Simulation summary

At the GGA-PBEsol level, ClHfSe2Tl [P21/m] shows a lowest optical phonon at the zone centre (negative if imaginary) of 24.77 cm⁻¹.
At the r²SCAN level, AlGa3In2P6 [P-4m2] shows a lowest optical phonon at the zone centre (negative if imaginary) of 56.97 cm⁻¹, a mean lattice thermal conductivity at 300 K of 35.00 W/(m K), a lattice thermal conductivity across the c axis at 300 K of 40.41 W/(m K), a lattice thermal conductivity along the c axis at 300 K of 24.19 W/(m K) and a mean lattice thermal conductivity at 300 K with a single isotope of each element of 35.96 W/(m K).
At the PET-OMat-S (machine-learned potential) level, Zr2GaSi2 [C2/c] shows a lowest optical phonon at the zone centre (negative if imaginary) of 90.79 cm⁻¹.
According to PET-MAD-S 1.6 (machine-learned potential), F5HgRb2 [P4/mmm] has a lowest optical phonon at the zone centre (negative if imaginary) of 37.84 cm⁻¹.